DFT results

Formula & Symmetry & Theory & Result \\
\hline
RhAsO4 & I41md & DFT (r2SCAN) & density of states effective mass for electrons 0.75 m₀; 300 K effective density of conduction-band states N$_{C}$ 1.6e+19 per cm³; energy separation between the two lowest conduction bands 0.85 eV; hole mass 2.7 m₀; hole density-of-states effective mass 3.9 m₀; valence band effective density of states N$_{v}$ at 300 K 1.9e+20 per cm³ \\
C$_{11}$H$_{20}$N$_{2}$O$_{2}$ & Pc, monoclinic & r2SCAN+rVV10 & density of states effective mass for electrons 7.3 m₀; 300 K effective density of conduction-band states N$_{C}$ 5e+20 per cm³; energy separation between the two lowest conduction bands 0.00 eV; hole mass 11 m₀; hole density-of-states effective mass 8.1 m₀; valence band effective density of states N$_{v}$ at 300 K 5.8e+20 per cm³ \\
RbTlFeBr$_{4}$ & P2$_{1}$, monoclinic & r2SCAN+U+rVV10 & density of states effective mass for electrons 11 m₀; 300 K effective density of conduction-band states N$_{C}$ 8.9e+20 per cm³; energy of the next same-spin conduction band above the lowest conduction band 0.23 eV; hole mass 6.6 m₀; hole density-of-states effective mass 5.4 m₀; valence band effective density of states N$_{v}$ at 300 K 3.1e+20 per cm³ \\
Cs$_{2}$CaZn$_{2}$S$_{4}$ & C2/m, monoclinic & r2SCAN+rVV10 & density of states effective mass for electrons 0.60 m₀; 300 K effective density of conduction-band states N$_{C}$ 1.2e+19 per cm³; energy separation between the two lowest conduction bands 0.19 eV; hole mass 1.2 m₀; hole density-of-states effective mass 2.9 m₀; valence band effective density of states N$_{v}$ at 300 K 1.3e+20 per cm³ \\
C20H32CoN6O12 & P-1 & r2SCAN+rVV10 & density of states effective mass for electrons 4.2 m₀; 300 K effective density of conduction-band states N$_{C}$ 2.1e+20 per cm³; energy of the next same-spin conduction band above the lowest conduction band 0.22 eV; separation between E$_{c}$↑ and E$_{c}$↓ 0.01 eV; hole density-of-states effective mass 10 m₀; valence band effective density of states N$_{v}$ at 300 K 8e+20 per cm³ \\
AgIn2AsTe2 & I-4m2 & r2SCAN+rVV10 & density of states effective mass for electrons 0.029 m₀; 300 K effective density of conduction-band states N$_{C}$ 1.2e+17 per cm³; energy separation between the two lowest conduction bands 1.45 eV; hole mass 0.43 m₀; hole density-of-states effective mass 1.1 m₀; valence band effective density of states N$_{v}$ at 300 K 2.9e+19 per cm³ \\
LiSrAuS$_{2}$ & P2/c, monoclinic & DFT (r2SCAN) & density of states effective mass for electrons 0.58 m₀; 300 K effective density of conduction-band states N$_{C}$ 1.1e+19 per cm³; energy separation between the two lowest conduction bands 0.55 eV; hole mass 0.78 m₀; hole density-of-states effective mass 0.77 m₀; valence band effective density of states N$_{v}$ at 300 K 1.7e+19 per cm³ \\
C$_{8}$H$_{7}$NO$_{3}$ & Pc, monoclinic & r2SCAN+rVV10 & density of states effective mass for electrons 4.9 m₀; 300 K effective density of conduction-band states N$_{C}$ 2.7e+20 per cm³; energy separation between the two lowest conduction bands 0.00 eV; hole mass 8.5 m₀; hole density-of-states effective mass 14 m₀; valence band effective density of states N$_{v}$ at 300 K 1.4e+21 per cm³ \\
C$_{20}$H$_{19}$F & P$\bar{1}$, triclinic & r2SCAN+rVV10 & density of states effective mass for electrons 3.7 m₀; 300 K effective density of conduction-band states N$_{C}$ 1.8e+20 per cm³; energy separation between the two lowest conduction bands 0.24 eV; hole mass 9.9 m₀; hole density-of-states effective mass 10 m₀; valence band effective density of states N$_{v}$ at 300 K 8.1e+20 per cm³ \\
Rb2K2OI2 & I4/mmm & r2SCAN+rVV10 & density of states effective mass for electrons 0.35 m₀; 300 K effective density of conduction-band states N$_{C}$ 5.3e+18 per cm³; energy separation between the two lowest conduction bands 0.79 eV; hole mass 2.2 m₀; hole density-of-states effective mass 6.7 m₀; valence band effective density of states N$_{v}$ at 300 K 4.3e+20 per cm³ \\
tetragonal AlCrSbO₆ & P4₂nm & r2SCAN+U & density of states effective mass for electrons 9.6 m₀; 300 K effective density of conduction-band states N$_{C}$ 7.5e+20 per cm³; energy of the next same-spin conduction band above the lowest conduction band 0.00 eV; hole mass 2.0 m₀; hole density-of-states effective mass 1.8 m₀; valence band effective density of states N$_{v}$ at 300 K 5.8e+19 per cm³ \\
CdSb$_{2}$ & P4$_{3}$2$_{1}$2, tetragonal & r2SCAN+rVV10 & density of states effective mass for electrons 0.20 m₀; 300 K effective density of conduction-band states N$_{C}$ 2.2e+18 per cm³; energy separation between the two lowest conduction bands 0.00 eV; hole mass 0.52 m₀; hole density-of-states effective mass 1.3 m₀; valence band effective density of states N$_{v}$ at 300 K 3.8e+19 per cm³ \\
K$_{6}$Ti$_{2}$O$_{7}$ & P2$_{1}$/c, monoclinic & DFT (r2SCAN) & density of states effective mass for electrons 0.60 m₀; 300 K effective density of conduction-band states N$_{C}$ 1.2e+19 per cm³; energy separation between the two lowest conduction bands 0.88 eV; hole mass 20 m₀; hole density-of-states effective mass 18 m₀; valence band effective density of states N$_{v}$ at 300 K 1.9e+21 per cm³ \\
β-gallium(II) sulfide & P6$_{3}$/mmc, hexagonal & r2SCAN+rVV10 & density of states effective mass for electrons 1.7 m₀; 300 K effective density of conduction-band states N$_{C}$ 5.7e+19 per cm³; energy separation between the two lowest conduction bands 0.23 eV; hole mass 0.54 m₀; hole density-of-states effective mass 1.2 m₀; valence band effective density of states N$_{v}$ at 300 K 3.1e+19 per cm³ \\
α-FeC$_{2}$O$_{4}$·2H$_{2}$O & - & r2SCAN+U+rVV10 & density of states effective mass for electrons 3.5 m₀; 300 K effective density of conduction-band states N$_{C}$ 1.6e+20 per cm³; energy of the next same-spin conduction band above the lowest conduction band 0.06 eV; hole density-of-states effective mass 26 m₀; valence band effective density of states N$_{v}$ at 300 K 3.3e+21 per cm³; ΔE to next VB (same spin) 0.00 eV \\
CsUO$_{3}$Br & P2$_{1}$/m, monoclinic & r2SCAN+rVV10 & density of states effective mass for electrons 19 m₀; 300 K effective density of conduction-band states N$_{C}$ 2e+21 per cm³; energy separation between the two lowest conduction bands 0.00 eV; hole mass 6.7 m₀; hole density-of-states effective mass 7.5 m₀; valence band effective density of states N$_{v}$ at 300 K 5.2e+20 per cm³ \\